According to r2SCAN+rVV10, triclinic Ru2SO6 (P1, triclinic) has a volume of the unit cell of 874.8 Å³, a number of formula units Z of 8 and a volume per atom of 12.15 Å³.
At the r2SCAN+SOC level, monoclinic PtSrBaBr (P2_1/m, monoclinic) shows a volume of the unit cell of 260.3 Å³ and a number of atoms in the cell of 8.
At the r2SCAN+U level, monoclinic Co4Sr6O13 (C2/m, monoclinic) shows a volume of the unit cell of 600.3 Å³, a number of atoms in the cell of 46 and a volume per atom of 13.05 Å³.
At the DFT-PBE level, tetragonal Pb2Sr3Ba3S2 (P-4m2, tetragonal) shows a volume of the unit cell of 410.7 Å³, a number of formula units Z of 1 and a volume per atom of 41.07 Å³.
At the DFT-HSE06 level, monoclinic NbAlSc2O7 (Cm, monoclinic) shows a volume of the unit cell (Z = 2) of 286.2 Å³.
At the r2SCAN+rVV10 level, triclinic PtMnS4 (P-1, triclinic) shows a volume of the unit cell of 113.0 Å³ and a number of atoms in the cell of 6.
At the AM05 level, monoclinic TaTi2HfN4 (P2/m, monoclinic) shows a volume of the unit cell (Z = 1) of 81.18 Å³ and a volume per atom of 10.15 Å³.
According to PBE+D3(BJ), hexagonal WS3 (P6/mmm, hexagonal) has a volume of the unit cell of 328.8 Å³, a number of atoms in the cell of 12 and a volume per atom of 27.40 Å³.
According to SevenNet-l3i5 (machine-learned potential), cubic Ir3Ni (Pm-3m, cubic) has a volume of the unit cell (Z = 1) of 54.53 Å³.
According to AM05, MgNiO2 (Pmmm) has a volume of the unit cell (4 atoms) of 35.83 Å³ and a volume per atom of 8.956 Å³.
According to DFT-PBEsol, monoclinic MnScO3 (P2_1/c, monoclinic) (remark: not the ground state) has a volume of the unit cell (20 atoms) of 203.0 Å³.
According to DFT-r2SCAN, monoclinic NbGdSiN4 (Cc, monoclinic) has a volume of the unit cell (Z = 4) of 409.9 Å³.